{"formula": "PbTiO3", "sg": "R3m", "xc": "MACE-MPA-0 (machine-learned potential)", "unit cell volume (hexagonal axes) [Å³]": 195.3, "number of atoms in the cell": 15}
{"formula": "ordered W0.5Mo0.5S0.5Te1.5", "sg": "P3m1", "xc": "rVV10", "unit cell volume [Å³]": 145.9, "number of atoms in the cell": 6, "volume per atom [Å³]": 24.32}
{"formula": "2H-ZnSe", "xc": "r2SCAN meta-GGA", "unit cell volume [Å³]": 91.00, "number of formula units Z": 2}
{"formula": "ordered Ge0.5Si0.5S2", "sg": "I-4", "xc": "SevenNet-l3i5 (machine-learned potential)", "unit cell volume (12 atoms) [Å³]": 291.9, "volume per atom [Å³]": 24.32}
{"formula": "Cd2Al3ZnCa3", "sg": "P-62m", "xc": "r2SCAN meta-GGA", "unit cell volume (9 atoms) [Å³]": 206.3}
{"formula": "AgSbO3", "sg": "Pm-3m", "xc": "AM05", "unit cell volume (5 atoms) [Å³]": 63.80, "volume per atom [Å³]": 12.76}
{"formula": "SrTeSe2", "sg": "P4mm", "xc": "HSEsol", "unit cell volume [Å³]": 113.0, "number of formula units Z": 1}
{"formula": "TiVNb2N2", "sg": "Imm2", "xc": "PET-OMAD-S (machine-learned potential)", "unit cell volume [Å³]": 149.3, "number of atoms in the cell": 12}
{"formula": "CrBi2S4", "sg": "C2/m", "xc": "r2SCAN+rVV10", "unit cell volume (Z = 4) [Å³]": 638.7, "volume per atom [Å³]": 22.81}
{"formula": "BaHCl", "sg": "P4/nmm", "xc": "optB88-vdW", "unit cell volume (6 atoms) [Å³]": 139.5, "volume per atom [Å³]": 23.26}
{"formula": "Cd3S2Te", "sg": "I-4m2", "xc": "SevenNet-l3i5+D3(BJ) (machine-learned potential)", "unit cell volume [Å³]": 337.5, "number of formula units Z": 2}
{"formula": "Sr2MgO2(SO4)", "sg": "P21", "xc": "r2SCAN meta-GGA", "unit cell volume [Å³]": 277.0, "number of formula units Z": 2}
{"formula": "AlB3N4", "sg": "R3m", "xc": "DFT (PBE)", "unit cell volume (hexagonal axes, 24 atoms) [Å³]": 170.2, "volume per atom [Å³]": 7.091}
{"formula": "PbIrLiH6", "sg": "F-43m", "xc": "r2SCAN meta-GGA", "unit cell volume [Å³]": 389.9, "number of atoms in the cell": 36}
{"formula": "CrSBr", "sg": "Pmmn", "xc": "r2SCAN meta-GGA", "unit cell volume (Z = 2) [Å³]": 141.2}
{"formula": "Au5Bi", "sg": "P2/m", "xc": "DFT-LDA", "unit cell volume [Å³]": 110.9, "number of atoms in the cell": 6}